First-principles data

| crystal | symmetry | functional | remark | undoped Seebeck coefficient with scattering by density of states (300 K) [μV/K] | undoped Seebeck coefficient with scattering by density of states (600 K) [μV/K] | undoped Seebeck coefficient with scattering by density of states (900 K) [μV/K] |
|---|---|---|---|---|---|---|
| Al2BaSi2 | Pnma, no. 62 | r2SCAN+SOC | The undoped crystal's own electrons and holes change the coefficient by 10 μV/K or more up to 10²⁰ per cm³ at 300 K, up to 10²⁰ at 600 K and up to 10²¹ at 900 K, and the second set's often at heavier doping and lower temperature too. Those values, of which some even have their sign reversed, hang on the overlap, and on giving electrons and holes the same relaxation time. r2SCAN can close a real gap. HSE06 gives these bands no gap | -8 | -32 | -44 |